Calculated properties

| crystal | symmetry | case | theory | remark | result |
|---|---|---|---|---|---|
| tetragonal CaAu2F12 | P-4m2 | - | r2SCAN+rVV10 and r2SCAN | - | average ion-clamped dielectric constant 2.55 |
| Be2SeS | I-42d | - | r²SCAN | - | NLO coefficient d_powder 2.55 pm/V; largest nonlinear optical coefficient d with fundamental and second harmonic polarised in the same direction 3.49 pm/V; Miller's delta 0.032 pm/V |
| orthorhombic MgIrSn | Fddd | - | r²SCAN | - | average volume per atom 19.4 A^3/atom |
| tetragonal Zn2GaPN4 | I-4 | V_N defect | r2SCAN with HSE06 band edges | further charges may be stable | 0–0 transition energy for hole capture starting from charge state 0 2.46 eV; lattice relaxation energy for hole capture by the 0 charge state 0.59 eV; avg. phonon energy (h⁺ capture at q = 0) 62 meV; classical hole capture barrier from the configuration coordinate diagram (initial charge 0) 1.50 eV; PL peak position for radiative hole capture by the 0 charge state 1.88 eV; luminescence band width at room temperature for capture of a hole by the defect with charge 0 0.49 eV |